Computed values

## CoPO4 in P21
r²SCAN+U results
minimum P–O interatomic distance: 1.53 Å
minimum Co–O interatomic distance: 1.82 Å

## Ti6NbAl5 in Cmmm
r2SCAN results
minimum Ti–Al interatomic distance: 2.68 Å
minimum Ti–Nb interatomic distance: 2.76 Å

## Y2Zn3Ga2 in C2/m
r2SCAN results
dNN(Zn–Zn): 2.50 Å
minimum Zn–Ga interatomic distance: 2.57 Å
minimum Y–Zn interatomic distance: 2.99 Å

## Sc3Ge2S in Immm
r2SCAN results
minimum Sc–S interatomic distance: 2.65 Å
minimum Sc–Ge interatomic distance: 2.71 Å

## V2Cr4Si5 in Ibam
r2SCAN results
minimum Cr–Si interatomic distance: 2.30 Å
dNN(Cr–Cr): 2.36 Å
dNN(Si–Si): 2.36 Å
minimum V–Si interatomic distance: 2.48 Å

## Y6SnS5 in C2/m
r2SCAN results
minimum Y–S interatomic distance: 2.73 Å
minimum Y–Sn interatomic distance: 2.93 Å

## Ca2MnRuO6 in P21/m
r²SCAN+U results
minimum Mn–O interatomic distance: 1.94 Å
minimum Ru–O interatomic distance: 1.94 Å
minimum Ca–O interatomic distance: 2.30 Å

## Ca2ZnGe2 in C2/m
r2SCAN results
minimum Zn–Ge interatomic distance: 2.56 Å
dNN(Ge–Ge): 2.59 Å
minimum Ca–Ge interatomic distance: 3.09 Å

## TiCoB in P-62m
r2SCAN results
minimum Co–B interatomic distance: 2.10 Å
minimum Ti–B interatomic distance: 2.34 Å

## FeIr4CuGa2 in P4/mmm
r2SCAN results
minimum Fe–Ir interatomic distance: 2.59 Å
minimum Ir–Ga interatomic distance: 2.59 Å
minimum Ir–Cu interatomic distance: 2.60 Å

## FrFe2Cl8 in C2/m
r²SCAN+U+rVV10 results
minimum Fe–Cl interatomic distance: 2.17 Å
minimum Fr–Cl interatomic distance: 3.59 Å

## BaMg2NiGa in P4/mmm
r2SCAN results
minimum Ni–Ga interatomic distance: 2.36 Å
minimum Mg–Ni interatomic distance: 2.50 Å
minimum Ba–Mg interatomic distance: 3.44 Å